{"compound": "Ba1 H2 I1", "space_group": "Fmmm", "method": "r²SCAN+rVV10", "formation energy relative to the convex hull [meV atom⁻¹]": 31, "cohesive energy per atom [eV/atom]": 3.16, "density ρ [g/cm^3]": 4.32, "formation energy with SOC [eV/atom]": -1.066}
{"compound": "scheelite LuVO4", "system": "nitrogen substituting for oxygen, growth conditions most conducive to defect formation", "method": "r²SCAN with HSE06 band edges", "remark": "further charges may be stable", "midgap formation energy [eV]": 2.98}
{"compound": "B19 WIr (001) surface", "space_group": "Pmma", "method": "RPBE", "remark": "on (001), next to Ir and W", "ΔE‡(N2* dissociation, RPBE) [eV]": 1.43, "RPBE activation energy for N2 dissociation from the gas phase [eV]": 1.34, "final-state energy E_FS for N2 dissociation (adjacent fragments, RPBE) [eV]": 0.73, "RPBE energy of the N2 dissociation transition state relative to the gas-phase molecule and clean surface [eV]": 1.339}
{"compound": "Bi2 O4 Pb1", "space_group": "C2/m", "method": "r2SCAN meta-GGA", "formation energy from the elements [eV/atom]": -1.1}
{"compound": "AuInGa4Se8", "space_group": "P-42m", "method": "DFT (PBEsol)", "average volume per atom [A^3/atom]": 25}
{"compound": "Mg6 O8 V1", "space_group": "Fm-3m", "method": "HSE06 hybrid DFT", "theoretical electronic band gap [eV]": 2.8}
{"compound": "hexagonal Ga2S3", "system": "nitrogen substituting for sulfur, site at 0.0 0.35 0.87, multiplicity 6, Wyckoff letter a", "method": "r²SCAN with HSE06 band edges", "remark": "further charges may be stable", "unpaired electron number in the q = 0 state": 1, "unpaired electron number in the q = -1 state": 0.00}
{"compound": "Cs1 Sb1", "space_group": "P212121", "method": "r²SCAN+rVV10", "theoretical electronic band gap [eV]": 0.8, "observed": "band gap = 0.8 eV"}